Simulation summary

[HSE06] Al2 As1 In2 P1 Sb2 in Cm, ε_[100] = -1.5%, uniaxial (remark: without LO-TO splitting): highest optical phonon frequency at Γ = 363 cm^-1